Calculations on VPd4Au [Pmmm] with DFT (r2SCAN) (remark: metallic, and in good metals electrons carry most of the heat) yield a bulk-to-shear modulus ratio of 2.78, a speed of sound (longitudinal) of 4.62 km/s, a speed of sound (transverse waves) of 2.28 km/s, a Debye velocity of 2.56 km/s, a T$_{Debye}$ of 308 K and a minimum lattice thermal conductivity of 0.84 W m⁻¹ K⁻¹.
Calculations on Au$_6$BiPd$_2$ [C2/m] with DFT (r2SCAN) yield an intensity reflection coefficient at 450 nm of 55 %, an intensity reflection coefficient at 550 nm of 58 %, an intensity reflection coefficient at 633 nm of 63 % and an intensity reflection coefficient at 650 nm of 64 %.
With DFT (r2SCAN), we obtain for B$_2$BrMg$_2$N$_4$Y [P-3m1] a volumetric mass density of 3.42 g/cc and a cohesive energy (E$_{coh}$) of 5.41 eV per atom.
Calculations on GaMg$_2$Sr [P4/nmm] with DFT (r2SCAN) yield a free-carrier plasma energy without interband screening of 3.91 eV, a smallest eigenvalue of the unscreened plasma frequency tensor of 2.00 eV, a lowest volume plasmon energy E$_p$ of 10.83 eV, a plasmonic quality factor −ε$_1$/ε$_2$ at 633 nm of 0.61, an opaque-surface solar absorptance α$_{sol}$ of 32 % and a T$_{vis}$ of a 10 nm film of 24 %.
Calculations on InLaMgSn [Pmmm] with DFT (r2SCAN) yield a lanthanum 5d occupation number per atom of 2.7, an occupied La 5d band center relative to the Fermi level of -2.03 eV, a lanthanum 4f occupation number per atom of 0.1, an occupied La 4f band center relative to the Fermi level of -1.09 eV, an indium 5s occupation number per atom of 1.3 and an occupied In 5s band center relative to the Fermi level of -5.21 eV.
Calculations on Na$_3$S$_8$UY$_3$ [R-3m] with DFT (r2SCAN) yield a size of the spin moment per uranium atom with spin-orbit interaction included of 1.77 μB.
With r²SCAN+rVV10 with HSE06 band edges, we obtain for Si (100) grown on TlSe (110) a valence band offset of the film with respect to the substrate of -0.20 eV and a conduction band offset of the film with respect to the substrate of 0.39 eV.
With r²SCAN+rVV10, we obtain for trichlorosulfonium hexachloroantimonate [C2/m] an energy above the hull (EAH) of 0.0 meV/atom, a cohesive energy (E$_{coh}$) of 2.30 eV per atom, a volumetric mass density of 2.51 g/cc and a SOC-corrected formation energy of -0.690 eV per atom.